Task: estimate the r2SCANh result for PbTiO3 [P63mc] (remark: without LO-TO splitting).
Answer: highest phonon wavenumber at q = 0 (without LO–TO splitting) 834 cm^-1
Measurements on PbTiO3 (tetragonal, P4mm) find a highest zone-centre phonon of 794 cm⁻¹ (single crystal, A1(LO3) mode, Raman).

Q: What does DFT-r2SCAN give for monoclinic strontium cerium protactinium nitride Sr3Ce2PaN6 [C2/m, monoclinic] (remark: without LO-TO splitting)?
A: The highest phonon wavenumber at q = 0 (without LO–TO splitting) is 543 cm^-1.